According to hybrid DFT (HSE06), NbMo3Pd8 (C2/m, No. 12) has a cell volume of 355.8 Å³ and a number of formula units Z of 2.

According to MACE-MPA-0 (machine-learned potential), Ag2ZnSnS4 (Aem2, No. 39) has a cell volume (32 atoms) of 757.9 Å³.

According to DFT (r2SCAN), BaMg5Ni2 (C2/m) has a cell volume (Z = 2) of 359.7 Å³.

At the PBE+D3(BJ) level, VWMo2S8 (P3m1) shows a cell volume of 205.2 Å³ and a number of formula units Z of 1.

At the PBE+D4 level, Bi8Te9 (R-3m, No. 166) shows a cell volume (hexagonal axes) of 1742 Å³, a number of atoms in the cell of 51 and a volume per atom of 34.15 Å³.

At the r2SCAN+D3(BJ)-ATM level, NbRu2IrO8 (Imm2, No. 44) shows a cell volume (24 atoms) of 259.9 Å³.

At the DFT (r2SCAN) level, Bi2SbAs5Te6 (Pm, No. 6) shows a cell volume (14 atoms) of 422.3 Å³.

At the PW91 level, tetragonal LaC2 (I4/mmm) shows a cell volume (6 atoms) of 102.5 Å³.

According to hybrid DFT (HSE06), ScTa6Nb2 (Immm, No. 71) has a cell volume of 335.0 Å³ and a number of atoms in the cell of 18.

At the r2SCAN+D3(BJ) level, C6H16ClIN2Zn (C2/c, No. 15) shows a cell volume of 2279 Å³, a number of atoms in the cell of 216 and a volume per atom of 10.55 Å³.

According to DFT (PBEsol), Hg2AlGa3Se4 (Cm, No. 8) has a cell volume of 529.9 Å³ and a number of formula units Z of 2.

At the DFT (r2SCAN) level, BaV2N4 (I-4, No. 82) shows a cell volume (14 atoms) of 246.4 Å³.